Simulation summary

tetragonal Re2K3NCl10 [I4/mmm]; r²SCAN+rVV10; ρ_calc 3.45 g/cm³
triclinic WCuNO6 [P-1]; r²SCAN+rVV10; ρ_calc 5.60 g/cm³; E_compound − E_competing phases 38 meV per atom; crystal binding energy relative to isolated atoms 5.10 eV per atom
rhombohedral Ir4ScBi3O14 [R-3m]; r2SCAN; ρ_calc 10.41 g/cm³; crystal binding energy relative to isolated atoms 4.98 eV per atom; Fermi-level density of states 0.369 per eV per atom
hexagonal MnHf3Sc3Te2 [P-62m]; r2SCAN; ρ_calc 8.28 g/cm³